Computed values

- Ba2LaTaO6 in P4/mmm, #123: r2SCAN conventional cell volume 167.2 Å³, number of formula units Z 1, volume per atom 16.72 Å³
- Sr2Sb in I4/mmm, #139: PBEsol unit-cell volume (Z = 4) 433.0 Å³, volume per atom 36.08 Å³